Ga2In2S3Se3 (C2, monoclinic), (100) facet, 19.0 Å thick film
functional: vdW-DF-cx
surface ionisation energy: 5.86 eV

CrPSSe3 (C2/m, monoclinic), (11-1) facet, top layer Se, then Se, P and Cr, from the bulk band edges
functional: r2SCAN+rVV10
surface ionisation energy: 5.85 eV

olivine-type magnesium thioaluminate, (010) facet, top layer half a plane of AlS2, then MgAlS2, from the bulk band edges
functional: DFT-r2SCAN
surface ionisation energy: 7.32 eV

BaGeS4Si (P2_1/m, monoclinic), (110) facet, top layer S, then S and BaGe, from the bulk band edges
functional: r2SCAN+rVV10
surface ionisation energy: 5.96 eV

cobalt arsenic sulfide (P2_13, cubic), (100) facet, treated as non-magnetic
functional: DFT-r2SCAN
surface ionisation energy: 5.26 eV

rubidium trisulfide (Cmc2_1, orthorhombic), (110) facet, top layer Rb, then S and S, from the bulk band edges
functional: r2SCAN+rVV10
surface ionisation energy: 3.76 eV

O6Sr2TiZr (I4/m, tetragonal), (110) facet, top layer Sr2O2, then O, from the bulk band edges
functional: DFT-HSE06
surface ionisation energy: 4.92 eV

Cu2GaInS4 (I-4, tetragonal), (101) facet, top layer Cu, then S and Cu, from the bulk band edges
functional: DFT-r2SCAN
surface ionisation energy: 5.29 eV

Ba2InAlSe5 (Cmc21), (010) surface, ending in In over Se, from the bulk band edges
functional: r2SCAN+rVV10
surface ionisation energy: 5.91 eV

vanadyl molybdate (P4/n, tetragonal), (201) facet, top layer O, then O (out of VO2), VO (out of VO2) and O, from the bulk band edges
functional: DFT-HSE06
surface ionisation energy: 7.87 eV

Zn2(BO3)(OH) (P21), (10-2) surface, ending in ZnO over Zn, from the bulk band edges
functional: DFT-HSE06
surface ionisation energy: 7.63 eV

Al10Ba3GeO20 (C2/m, monoclinic), (100) facet, top layer 2 O, then Ba, from the bulk band edges
functional: DFT-HSE06
surface ionisation energy: 6.56 eV

GaI4Tl (P2_1/c, monoclinic), (100) facet, top layer 2 I, then Tl, from the bulk band edges
functional: r2SCAN+rVV10
surface ionisation energy: 6.44 eV

La5Gd3O12 (P1), (001) surface, ending in LaO2 over O and 2 La, from the bulk band edges
functional: DFT-HSE06
surface ionisation energy: 4.87 eV

baryte (barium sulfate), (101) facet, top layer Ba, then 2 O, from the bulk band edges
functional: DFT-HSE06
surface ionisation energy: 6.66 eV

C2CsO2 (C2/m, monoclinic), (111) facet, top layer O, then C, from the bulk band edges
functional: DFT-HSE06
surface ionisation energy: 5.32 eV

tetragonal spinel zinc manganite, (001) facet, top layer half a plane of Zn, then Mn2O4, from the bulk band edges
functional: DFT-HSE06
surface ionisation energy: 6.33 eV

famatinite-type In0.25Ga0.75N, (100) facet, 9.3 Å thick film
functional: r2SCAN+rVV10
surface ionisation energy: 4.54 eV

BaCdPo2 (Pnma, orthorhombic), (211) facet
functional: r2SCAN+rVV10
surface ionisation energy: 4.68 eV

titania (Pbca, orthorhombic), (411) facet
functional: DFT-r2SCAN
surface ionisation energy: 7.46 eV
experimental value: TiO2 (phase not stated): surface ionisation energy = 7.3 eV

GdLa7O12 (I2_12_12_1, orthorhombic), (011) facet, top layer La4O6, then LaO2, from the bulk band edges
functional: DFT-r2SCAN
surface ionisation energy: 4.41 eV

Bi2Cu2O2STe (P4mm, tetragonal), (102) facet, top layer Cu, then O and S, from the bulk band edges
functional: DFT-HSE06
surface ionisation energy: 4.56 eV

magnesium tantalate (P4_2/mnm, tetragonal), (101) facet, top layer O, then half a plane of Mg and O, from the bulk band edges
functional: DFT-r2SCAN
surface ionisation energy: 6.85 eV

AgCd2AlO4 (I-42m), (101) surface
functional: DFT-r2SCAN
surface ionisation energy: 5.85 eV